Calculated properties

According to DFT-r2SCAN, the (112) face of Ho3PON4 (space group I4/mcm) (terminated by half a plane of P2O2 over N) (remark: 4f levels left out) has a directionally averaged tensile surface stress of 1.2 N/m.
At the DFT-r2SCAN level, the (100) face of CrScO4 (space group I41/amd) (terminated by O over ScCrO2) shows a directionally averaged tensile surface stress of 2.1 N/m.
According to DFT-r2SCAN, the (110) face of CoSbS (space group P213) (terminated by half a plane of S over Co) has a directionally averaged tensile surface stress of 0.8 N/m.
According to DFT-r2SCAN, the (100) face of SnPt5Si (space group P4/mmm) (terminated by half a plane of Pt2Sn over Pt3Si) has a directionally averaged tensile surface stress of 1.5 N/m.
According to DFT-r2SCAN, the (221) face of Zr8C3N2 (space group C2/m) (terminated by Zr8C3N2 over Zr8C3N2) has a directionally averaged tensile surface stress of 2.5 N/m.
According to DFT-r2SCAN, the (112) surface of ZrCuGeAs (space group P4/nmm) (ending in As over Zr) has a directionally averaged tensile surface stress of 2.2 N/m.
According to DFT-r2SCAN, the (001) face of Y2B5 (space group P21/c) (terminated by half a plane of Y over B) has a directionally averaged tensile surface stress of 1.3 N/m.
According to r²SCAN+rVV10, the (11-1) face of V2Te9 (space group C2/c) (terminated by Te over Te and Te) has a directionally averaged tensile surface stress of 0.2 N/m.
According to DFT-r2SCAN, the (001) face of Au7Rb3 (space group Cmmm) (terminated by half a plane of Rb2Au over 2 Au) has a directionally averaged tensile surface stress of 0.6 N/m.
According to DFT-r2SCAN, the (001) face of BaSi (space group Cmcm) (terminated by BaSi over BaSi) has a directionally averaged tensile surface stress of 0.9 N/m.
At the DFT-r2SCAN level, the (100) face of AuNi4Yb (space group F-43m) (terminated by half a plane of Au over 2 Ni) shows a directionally averaged tensile surface stress of 1.0 N/m.
According to r²SCAN+rVV10, the (111) face of vacancy-ordered double perovskite PdRb2Br6 (terminated by RbBr3 over Pd) has a directionally averaged tensile surface stress of 0.1 N/m.
At the r²SCAN+rVV10 level, the (10-14) face of TbTlS2 (space group R-3m) (terminated by S over TlTb) (remark: 4f levels left out) shows a directionally averaged tensile surface stress of 0.5 N/m.
At the DFT-r2SCAN level, the (100) surface of BaPtZnSn2 (space group P4/nmm) (ending in BaPtZnSn2 over BaPtZnSn2) shows a directionally averaged tensile surface stress of 1.3 N/m.
According to DFT-r2SCAN, the (100) face of ScNiSr2PO3 (space group P4/nmm) (terminated by ScNiSr2PO3 over ScNiSr2PO3) has a directionally averaged tensile surface stress of 1.2 N/m.
At the DFT-r2SCAN level, the (0001) face of SnNaS2 (space group R-3m) (terminated by half a plane of Na over S) shows a directionally averaged tensile surface stress of -1.7 N/m.